Computed values

Crystal & Symmetry & Theory & Result \\
\hline
triclinic Ag$_{16}$Hg$_{8}$NiSi$_{7}$O$_{32}$ & P1 & DFT (r2SCAN) & cell volume V 916.5 Å³; number of atoms in the cell 64; volume per atom 14.32 Å³ \\
hexagonal Ru$_{3}$Ga & P6$_{3}$/mmc & DFT-PBEsol & volume of the conventional unit cell 108.4 Å³; number of atoms in the cell 8 \\
monoclinic CuWSe$_{4}$ & P2/c & DFT (LDA) & volume of the conventional unit cell 230.5 Å³; number of atoms in the cell 12; volume per atom 19.21 Å³ \\
trigonal Pb$_{2}$CdZnO$_{2}$S$_{2}$ & P3m1 & DFT (LDA) & cell volume (8 atoms) 157.8 Å³ \\
trigonal Cd$_{2}$ZnF$_{6}$ & P$\bar{3}$m1 & WC & unit cell volume (9 atoms) 108.8 Å³ \\
rhombohedral Hf$_{2}$V$_{3}$Co & R$\bar{3}$m & r2SCAN+rVV10 & unit-cell volume (hexagonal axes, Z = 3) 275.4 Å³ \\
BaMnO3 & P63mc & DFT (r2SCAN) & unit-cell volume (Z = 2) 135.8 Å³ \\
La3SnN2 & I4/mmm & DFT (r2SCAN) & volume of the conventional unit cell (Z = 2) 295.5 Å³ \\
cubic Ni$_{2}$GeO$_{4}$ & Fd$\bar{3}$m & SevenNet-l3i5 (machine-learned potential) & volume of the conventional unit cell 574.6 Å³; number of atoms in the cell 56 \\
monoclinic Yb$_{2}$SiO$_{4}$ & C2/m & DFT (r2SCAN) & volume of the unit cell (28 atoms) 348.9 Å³; volume per atom 12.46 Å³ \\
Be3Cu & C2/m & DFT (LDA) & volume of the unit cell (Z = 4) 134.6 Å³ \\
tetragonal GaAl$_{4}$As$_{3}$Sb$_{2}$ & I$\bar{4}$m2 & DFT-PBEsol & cell volume (20 atoms) 504.8 Å³; volume per atom 25.24 Å³ \\